Calculated properties

| formula | space group | theory | 4d orbital population per Zr atom (occupied states) | zirconium 4d band centre (filled states only, Fermi level at zero) [eV] | 4s orbital population per Ga atom (occupied states) | gallium 4s band centre (filled states only, Fermi level at zero) [eV] | 4p orbital population per Ga atom (occupied states) | gallium 4p band centre (filled states only, Fermi level at zero) [eV] |
|---|---|---|---|---|---|---|---|---|
| Ga3Zr | Pm-3m | r²SCAN | 3.3 | -3.03 | 1.1 | -6.85 | 2.0 | -4.27 |